## AgCu₂Sn (space group R3m)
r²SCAN results
cell volume V (hexagonal axes, Z = 6): 379.3 Å³

## Pb3STeSe (space group C2/m)
MACE-MPA-0 (machine-learned potential) results
cell volume V: 744.0 Å³
number of atoms in the cell: 24

## In₂NAs (space group R3m)
GGA-PBEsol results
cell volume V (hexagonal axes): 255.4 Å³
number of formula units Z: 3

## Hf₄AlC₃ (space group P6₃/mmc)
r²SCAN results
cell volume V (Z = 2): 232.1 Å³

## MnSbO(BO₃) (space group Pnma)
r²SCAN+U results
cell volume V: 371.3 Å³
number of formula units Z: 4
volume per atom: 13.26 Å³

## Ta₂RuRhGaAl (space group Amm2)
GGA-PBEsol results
remark: doubtful: it relaxed to a cell whose proportions differ from the given one's by over 8%
cell volume V: 179.1 Å³
number of atoms in the cell: 12

## W
GGA-PBE results
cell volume V (2 atoms): 32.25 Å³
volume per atom: 16.12 Å³

## BaSnBi₂ (space group Cmcm)
GGA-PBEsol results
cell volume V (16 atoms): 537.6 Å³

## beta-PbO₂ (space group P4₂/mnm)
r²SCAN+rVV10 results
cell volume V: 83.76 Å³
number of formula units Z: 2
volume per atom: 13.96 Å³

## normal spinel Mg₂TiO₄
r²SCAN+U results
cell volume V: 589.7 Å³
number of atoms in the cell: 56
volume per atom: 10.53 Å³

## HfPtGa (space group P6̄m2)
DFT-LDA results
cell volume V: 48.13 Å³
number of formula units Z: 1

## LiInO₂ (space group Fd3̄m)
r²SCAN results
cell volume V (64 atoms): 705.3 Å³
volume per atom: 11.02 Å³

## BaRhIrSn₂ (space group I4̄m2)
HSE results
cell volume V: 239.1 Å³
number of atoms in the cell: 10
volume per atom: 23.91 Å³

## LiTlRuH₆ (space group P312)
PET-OMat-S (machine-learned potential) results
cell volume V (9 atoms): 96.09 Å³

## Ba₂EuBr₆ (space group P4₂/mnm)
PBE+U results
cell volume V: 799.2 Å³
number of formula units Z: 2

## PdSn2 (space group Pnnm)
DFT-LDA results
cell volume V: 131.1 Å³
number of atoms in the cell: 6